Simulation summary

compound; space group; method; conventional cell volume (8 atoms) [Å³]; volume per atom [Å³]
Zr2InN; P63/mmc; HSE06; 138.4; 17.30